First-principles data

Cu4Ni3Zn2 in No. 12 by r2SCAN → average QTAIM charge of Ni -0.13 e, average QTAIM charge of Cu -0.03 e, average QTAIM charge of Zn 0.27 e
BClN2Sr2 in No. 62, at a temperature of 600 K by r2SCAN → median MFP of heat-carrying phonons 5.3 nm, median group velocity of heat-carrying phonons 2.0 km s⁻¹, median lifetime of the phonons responsible for heat conduction 3.0 ps
O6PtSr4 in No. 167 by r2SCAN → E_above_hull 0.0 meV atom⁻¹, energy of cohesion 5.21 eV per atom, crystallographic density D_x 6.52 g/cm³, formation energy E_f calculated with spin–orbit coupling (SOC) -2.496 eV per atom
B10La2Ni in No. 55 by r2SCAN → number of electrons in occupied 2p states per B atom 2.4, occupied B 2p band centre relative to E_F -4.79 eV
Au8Fe3 in No. 12 by r2SCAN → N(E) within ~0.4 eV of E_F 0.518 states/eV per atom, spin polarisation near the Fermi level -49.31 %, G_VRH 31.99 GPa, VRH Young's modulus 89.76 GPa, maximum local spin moment 3.425 μB, Poisson's ratio from the Hill-averaged bulk and shear moduli 0.403
AlMg3Pd12 in No. 123, neutral point defect Mg_{Pd} (site 5 of 5), 32-atom supercell, elemental reference states by mBEEF (remark: doubtful: it includes the strain energy of another functional's geometry) → formation energy -1.19 eV
LaY2GaC in P4/mmm by r2SCAN → resistivity × MFP, worst axis 116 ×10⁻¹⁶ Ω m²
Rh4Sb4Sr3 in No. 217 by r2SCAN → magnetic moment per atom 0.17 μ_B/atom
SiSe2 in P-4m2 by HSE06+D3 → calculated minimum direct band gap 1.88 eV, crystallographic density D_x 4.38 g/cm³ [measured: SiSe2 (phase not stated): density 3.665 g/cm³]
1T-RhTe2 in P-3m1 by r2SCAN+D4 → B_0 57 GPa
Ge4In2Ir4La in No. 121 by r2SCAN → average QTAIM atomic volume of La 21.6 Å^3, average QTAIM atomic volume of Ir 21.6 Å^3, average QTAIM atomic volume of In 18.7 Å^3, average QTAIM atomic volume of Ge 16.4 Å^3
LaTe8Y6 in No. 225 by r2SCAN+rVV10 → number of electrons in occupied 5d states per La atom 2.2, number of electrons in occupied 4f states per La atom 0.2, occupied La 4f band centre relative to E_F -2.48 eV, number of electrons in occupied 4d states per Y atom 2.2, number of electrons in occupied 5s states per Te atom 1.6, occupied Te 5s band centre relative to E_F -12.44 eV
PdTe4 in Pmna by HSE06 → calculated SOC-corrected band gap 0.00 eV
C14H18Ag2Br4N2 in No. 14 by HSE06 → calculated electronic band gap 3.03 eV
Cu3ScTe4 in No. 215 by r2SCAN+rVV10 → imaginary part of the interband dielectric function at 3 eV 10, imaginary part of the interband dielectric function at 5 eV 5.9
TiTaCN in C2/m by PBEsol → volume 10.2 Å³/atom